DFT results

compound, symmetry, case, theory, linear thermal expansivity at 300 K by molecular dynamics using an interatomic potential corrected by density functional theory [ppm/°C]
V2BeO6, "P-1, No. 2", temperature: 800, "PET-MAD corrected by r2SCAN, by classical dynamics at 300 K", -11.5